{"formula": "GdCu3(OH)6Cl3", "sg": "No. 164", "xc": "r2SCAN shifted to the HSE06 gap", "static refractive index n(0)": 1.79, "high-frequency relative permittivity": 3.21, "refractive index at a wavelength of 589 nm": 1.83, "long-wavelength birefringence": 0.022, "birefringence value (Δn) at λ = 589 nm": 0.037, "Abbe no.": 32}
{"formula": "Ruddlesden-Popper K3Ni2F7", "xc": "r2SCAN+U shifted to the HSE06 gap", "static refractive index n(0)": 1.48, "high-frequency relative permittivity": 2.20, "refractive index at a wavelength of 589 nm": 1.49, "long-wavelength birefringence": 0.002, "birefringence value (Δn) at λ = 589 nm": 0.002, "Abbe no.": 73}
{"formula": "CsKLiH3", "sg": "No. 11", "xc": "r2SCAN shifted to the HSE06 gap", "static refractive index n(0)": 1.60, "high-frequency relative permittivity": 2.55, "refractive index at a wavelength of 589 nm": 1.64, "long-wavelength birefringence": 0.033, "birefringence value (Δn) at λ = 589 nm": 0.036, "Abbe no.": 19}
{"formula": "HgInGaSe4", "sg": "I-4", "xc": "r2SCAN+rVV10 shifted to the HSE06 gap", "static refractive index n(0)": 2.75, "high-frequency relative permittivity": 7.58, "refractive index at a wavelength of 589 nm": 3.09, "long-wavelength birefringence": 0.070, "birefringence value (Δn) at λ = 589 nm": 0.068, "energy at which direct absorption first reaches 1 per micrometre [eV]": 1.72}
{"formula": "Na3PdGa3O8", "sg": "R-3m", "xc": "r2SCAN shifted to the HSE06 gap", "static refractive index n(0)": 1.97, "high-frequency relative permittivity": 3.88, "refractive index at a wavelength of 589 nm": 2.03, "long-wavelength birefringence": 0.182, "birefringence value (Δn) at λ = 589 nm": 0.209, "Abbe no.": 22}
{"formula": "SrGeF6", "sg": "R-3m", "xc": "r2SCAN shifted to the HSE06 gap", "static refractive index n(0)": 1.47, "high-frequency relative permittivity": 2.16, "refractive index at a wavelength of 589 nm": 1.48, "long-wavelength birefringence": 0.021, "birefringence value (Δn) at λ = 589 nm": 0.021, "Abbe no.": 110}
{"formula": "BiVO3", "sg": "P21/c", "xc": "r2SCAN+U shifted to the HSE06 gap", "static refractive index n(0)": 2.50, "high-frequency relative permittivity": 6.25, "refractive index at a wavelength of 589 nm": 2.65, "long-wavelength birefringence": 0.105, "birefringence value (Δn) at λ = 589 nm": 0.183, "energy at which direct absorption first reaches 1 per micrometre [eV]": 2.76}
{"formula": "Ra2HOAt", "sg": "No. 12", "xc": "r2SCAN shifted to the HSE06 gap with spin–orbit coupling", "static refractive index n(0)": 2.02, "high-frequency relative permittivity": 4.08, "refractive index at a wavelength of 589 nm": 2.10, "long-wavelength birefringence": 0.034, "birefringence value (Δn) at λ = 589 nm": 0.039, "Abbe no.": 17}
{"formula": "La3AuS6", "sg": "No. 2", "xc": "r2SCAN+rVV10 shifted to the HSE06 gap", "static refractive index n(0)": 2.70, "high-frequency relative permittivity": 7.31, "refractive index at a wavelength of 589 nm": 3.28, "long-wavelength birefringence": 0.459, "birefringence value (Δn) at λ = 589 nm": 0.993, "energy at which direct absorption first reaches 1 per micrometre [eV]": 1.92}
{"formula": "MgCoFe2Ti3(PO4)6", "sg": "No. 1", "xc": "r2SCAN+U shifted to the HSE06 gap", "static refractive index n(0)": 1.82, "high-frequency relative permittivity": 3.31, "refractive index at a wavelength of 589 nm": 1.72, "long-wavelength birefringence": 0.168, "birefringence value (Δn) at λ = 589 nm": 0.156, "energy at which direct absorption first reaches 1 per micrometre [eV]": 1.55}
{"formula": "Ra2SrF6", "sg": "No. 71", "xc": "r2SCAN shifted to the HSE06 gap", "static refractive index n(0)": 1.51, "high-frequency relative permittivity": 2.28, "refractive index at a wavelength of 589 nm": 1.52, "long-wavelength birefringence": 0.001, "birefringence value (Δn) at λ = 589 nm": 0.002, "Abbe no.": 94}
{"formula": "Bi2Ge3S6", "sg": "No. 12", "xc": "r2SCAN shifted to the HSE06 gap", "static refractive index n(0)": 3.63, "high-frequency relative permittivity": 13.2, "refractive index at a wavelength of 589 nm": 4.59, "long-wavelength birefringence": 0.146, "birefringence value (Δn) at λ = 589 nm": 1.046, "energy at which direct absorption first reaches 1 per micrometre [eV]": 1.06}